{"compound": "CaZnN", "space_group": "P42/mmc", "method": "GGA-PBEsol", "lowest zone-center optical phonon frequency (negative if imaginary) [1/cm]": 55.81}
{"compound": "Bi3VO7", "space_group": "P-1", "method": "r2SCAN + spin-orbit coupling", "SOC-corrected r2SCAN band gap [eV]": 2.82}
{"compound": "Co2Fe3", "space_group": "P4/mmm", "method": "r²SCAN", "CIELAB lightness": 77, "CIE a*": 1, "b* coordinate in CIELAB colour space": 1, "colour coordinate C* (CIELAB)": 1}
{"compound": "VSbP2O8", "space_group": "P21/m", "system": "at a temperature of 600 K", "method": "r2SCAN+U", "cubic anharmonic force as a percentage of the harmonic force at classical thermal displacements": 19, "percent 4-phonon contribution to τ⁻¹ of heat-carrying phonons": 23, "tunnelling contribution as a percentage of thermal conductivity": 26}